KRhNpS₃ (Cmcm, no. 63); r2SCAN shifted to the HSE06 gap; refractive index in the long-wavelength limit 3.99; ion-clamped dielectric constant 15.9; real refractive index (589 nm) 2.58; zero-frequency electronic birefringence Δn(0) 2.524; optical anisotropy Δn (589 nm) 0.802; direct absorption onset at α = 1 μm⁻¹ 1.16 eV
V₂MoTe₅Se (Cm, no. 8); HSE06; calculated 1L band gap 0.60 eV
KLiMn₂As₂ (P4/nmm, no. 129); r²SCAN; total magnetic moment per atom 0.0 Bohr magnetons per atom
Zn₂GaAl (R3̄m, no. 166), (0001) face; r2SCAN+rVV10; γ_surf 0.5 J m⁻²